Simulation summary

Task: estimate the Boltzmann transport with scattering in proportion to the density of states (r²SCAN's bands fitted to HSE06's, with spin-orbit coupling) result for rhombohedral thallium indium diselenide (TlInSe2) in R3m (temperature: 300, bands: hse06, doping: 19).
Answer: Seebeck coefficient at 300 K and an electron concentration of 10¹⁹ cm⁻³ (scattering rate proportional to the DOS) -173 μV K⁻¹ and p-type Seebeck coefficient S (10¹⁹ cm⁻³, 300 K, DOS-proportional scattering) 262 μV K⁻¹

Task: estimate the r2SCAN result for monoclinic IrAg2Ca2O6 in C2/m.
Answer: electron DOS effective mass 5.6 m0, 300 K effective density of conduction-band states N_C 3.3e+20 per cm³, separation between the lowest conduction band and the next one of the same spin 0.38 eV, hole eff. mass 2.8 m0, hole DOS mass m_dh 3.0 m0 and effective DOS N_v (T = 300 K) 1.3e+20 per cm³

Task: estimate the HSE06 result for Cs4HgGa12Sb6P4 in R3.
Answer: calculated minimum vertical gap between the valence and conduction bands 0.33 eV

Task: estimate the r2SCAN result for orthorhombic AgV3 in Cmmm.
Answer: V 3d PDOS at E_F (states/eV/V atom) 1.02 and Ag 4d PDOS at E_F (states/eV/Ag atom) 0.094

Q: What does r2SCAN give for Cu2AlBSe4 in I-4 (at 300 K)?
A: The phonon thermal conductivity (κ_ph) is 5.0 W/(m·K), the k_L (no isotope scattering) is 5.1 W/(m·K), the phonon thermal conductivity κ_ph in grains of size 100 nm is 2.4 W/(m·K), the lattice heat diffusivity is 2.6 mm²/s, the constant-volume volumetric heat capacity ρc_v is 1.91 MJ/(m³ K) and the heat-capacity-weighted anharmonic linewidth-to-frequency ratio in percent is 1.9.

Q: What does r2SCAN give for YSc3O6 in R-3 (remark: doubtful)?
A: The hole eff. mass (directional harmonic avg.) is 2.276 m0.

Task: estimate the r2SCAN result for monoclinic Li4SeO5 in C2/c.
Answer: average electron effective mass 0.78 m0

Q: What does r²SCAN+U give for Ba3Cu2O4F2 in I4/mmm?
A: The ΔE_hull is 20 meV atom⁻¹ and the density ρ is 6.17 g/cm3.

Q: What does r2SCAN give for triclinic NpBi2CeO8 in P-1?
A: The hole effective mass m_h* at 7° from [010] is 1.5 m0, the hole effective mass at 23° from the normal to the bc plane is 3.0 m0 and the effective hole mass 5° away from the [101] direction is 7.0 m0.

Q: What does r²SCAN+U give for tetragonal VNbSr2O6 in I4/m?
A: The main component V_zz of the EFG tensor at Sr is -2.53 ×10²¹ V/m², the EFG asymmetry parameter η at the Sr site is 0.00, the size of the Sr NMR quadrupolar coupling C_Q is 18.7 MHz, the highest ν_NQR(Sr) is 3.11 MHz, the main component V_zz of the EFG tensor at Nb is -2.06 ×10²¹ V/m² and the EFG asymmetry parameter η at the Nb site is 0.00.

Q: What does r2SCAN give for tetragonal GaNi6As in P4/mmm?
A: The elastic constant C11 is 295 GPa, the elastic constant C12 is 168 GPa, the elastic constant C13 is 162 GPa, the elastic constant C33 is 295 GPa, the elastic constant C44 is 109 GPa and the elastic constant C66 is 110 GPa.

Task: estimate the MACE-MPA-0 (machine-learned potential) result for cubic WScBaNaO6 in F-43m.
Answer: isotropic shear modulus μ (Hill approximation) 76.04 GPa, modulus of elasticity (Hill average) 193.1 GPa, elastic tensor component C11 252.6 GPa, elastic tensor component C12 83.09 GPa, elastic tensor component C44 70.71 GPa and ν_VRH 0.270

Task: estimate the HSE06 result for orthorhombic manganese uranate (MnUO4) in Cmmm.
Answer: calculated E_gap 1.95 eV

Q: What does PET-MAD-S 1.6 (machine-learned potential) give for orthorhombic ordered Hg0.75Mg0.25S0.5Se0.5 in Cmm2?
A: The cell volume per atom is 27.0 Å3/atom.

Q: What does r2SCAN give for trigonal barium metatantalate (BaTa2O6) in P-31m?
A: The electron DOS effective mass is 20 m0, the 300 K effective density of conduction-band states N_C is 2.3e+21 per cm³, the energy of the next conduction band above the lowest one is 0.00 eV, the hole eff. mass is 1.3 m0, the hole DOS mass m_dh is 1.2 m0 and the effective DOS N_v (T = 300 K) is 3.3e+19 per cm³.

Q: What does DD-r²SCANH give for Na3Ba3As2Bi in P-62m (at 1.5 GPa)?
A: The calculated E_gap is 1.59 eV.

Q: What does DD-RSH-CAM give for Mg on Sc's site in ScGa3N4 in Cm (remark: further charges may be stable)?
A: The ZPL energy for electron capture by the 0 charge state is 2.77 eV, the relaxation energy for electron capture in charge state 0 is 0.64 eV, the average phonon energy for electron capture in charge state 0 is 62 meV, the lower bound on the electron–phonon coupling strength (Huang–Rhys S) for electron capture at defect charge 0 is 10.3, the classical electron capture barrier for charge state 0 is 1.76 eV and the luminescence band maximum for radiative capture of an electron by the defect with charge 0 is 2.13 eV.

Task: estimate the r2SCAN result for a (111)-oriented cubic Laves phase Ni2Zr surface (3 Ni termination above Zr and, on the other side, Zr termination above Ni).
Answer: γ_avg 2.13 J/m2 and half the trace of the mean surface stress tensor (tensile positive) 1.7 N/m

Q: What does HSE06 give for a tin-on-lanthanum substitution in a-O0.6La0.4 (remark: this method missed its lab check; a learned potential made the glass)?
A: The σ[ε_vert(0→+1) − E_VBM] over sites is 0.35 eV, the σ[ε_vert(0→-1) − E_VBM] over sites is 0.23 eV and the σ[ε_vert(-1→0) − E_VBM] over sites is 0.36 eV.

Task: estimate the r²SCAN+rVV10 result for rhombohedral Mo2CrSe2S4 in R3m.
Answer: rms displacement of Cr along c at 298 K 0.092 Å, rms vibrational amplitude of chromium in a direction perpendicular to c at 298 K 0.075 Å, rms displacement of Mo along c at 298 K 0.079 Å, rms vibrational amplitude of molybdenum in a direction perpendicular to c at 298 K 0.059 Å, rms displacement of Se along c at 298 K 0.092 Å and rms vibrational amplitude of selenium in a direction perpendicular to c at 298 K 0.083 Å

Q: What does linear response in r²SCAN give for InTi4N3 in P63/mmc?
A: The λ_e-ph is 0.18.

Q: What does r2SCAN give for monoclinic Pb2CaTeO6 in P21/c?
A: The Pb 6s orbital occupancy per atom is 1.9, the band center ε_6s − E_VBM of occupied Pb states is -5.61 eV, the Pb 6p orbital occupancy per atom is 1.0, the band center ε_6p − E_VBM of occupied Pb states is -2.78 eV, the Te 5s orbital occupancy per atom is 0.7 and the band center ε_5s − E_VBM of occupied Te states is -9.30 eV.

Task: estimate the r2SCAN result for orthorhombic Sn5Tl2La3 in Cmmm.
Answer: E_f -0.63 eV per atom

Q: What does r2SCAN give for monoclinic PtY2CaO6 in P21/c?
A: The ΔE_hull is 67 meV atom⁻¹, the E_coh is 6.09 eV per atom, the density ρ is 6.68 g/cm3 and the heat of formation with spin-orbit effects included is -2.791 eV per atom.

Task: estimate the PBEsol result for tetragonal ordered Ti0.5Hf0.5O2 in I41/a.
Answer: cell volume per atom 10.4 Å3/atom

Task: estimate the r2SCAN result for monoclinic In2Pt3Pd2 in C2/m.
Answer: In 5p orbital occupancy per atom 2.1 and band center ε_5p − E_F of occupied In states -4.19 eV

Q: What does PBEsol give for cubic Ra2NaO6Br in Fm-3m (-1% biaxial strain in the (001) plane)?
A: The lowest zone-center optical phonon frequency (negative if imaginary) is 91.02 cm^-1.

Task: estimate the r2SCAN result for Ge substituting for Ga (site 5 of 6) in InGa6P2As5 in Imm2 (1 in 12).
Answer: unit-cell edge length a 4.034 Å, b-axis lattice constant 4.029 Å, c 39.54 Å, mean dopant-site bond length (CN = 4) 2.447 Å and per-atom volume change ΔV/V_0 0.794 %

Q: What does r2SCAN give for La2Ag3 in Fdd2?
A: The shortest Ag–Ag distance is 2.82 Å and the shortest La–Ag bond length is 3.13 Å.

Q: What does mBJ give for rhombohedral ordered Ca3Si0.5Ge0.5N3 in R3?
A: The hole eff. mass (directional harmonic avg.) is 1.299 m0.

Q: What does r²SCAN+D3(BJ) give for monoclinic W3NbS8 in Pm?
A: The cell volume per atom is 18.1 Å3/atom.

Task: estimate the DD-RSH-CAM result for interstitial H in K2TeO3 in P-3.
Answer: donor level (+1/0) above E_v 4.80 eV, donor level (+1/0) below E_c 2.00 eV, acceptor level (0/-1) above E_v 4.88 eV and acceptor level (0/-1) below E_c 1.91 eV